Simulation summary

r2SCAN gives tetragonal La2Pd4AgZn3 intermetallic (No. 115) an E_above_hull of 49 meV/atom, a cohesive energy (E_coh) of 3.77 eV atom⁻¹, a DOS at E_F of 0.45 per eV per atom, an unrenormalized Sommerfeld coefficient γ_0 of 10.7 mJ/(mol K²) and a density of 8.54 g/cm3.
r2SCAN+rVV10 gives triclinic KAg2SnBr8 (potassium silver tin bromide) (No. 2) an E_above_hull of 71 meV/atom, a cohesive energy (E_coh) of 2.63 eV atom⁻¹, a DOS at E_F of 0.11 per eV per atom, an unrenormalized Sommerfeld coefficient γ_0 of 3.2 mJ/(mol K²), a density of 4.62 g/cm3 and a formation energy with SOC of -0.748 eV atom⁻¹.